{"formula": "InxGa1−xN (x = 0.0625)/InxAl1−xN (x = 0.3125) heterojunction, strained to ZnO (10−10)", "xc": "HSE06 + spin-orbit coupling", "theoretical bandgap of In0.0625Ga0.9375N [eV]": 2.889, "theoretical bandgap of In0.3125Al0.6875N [eV]": 2.990}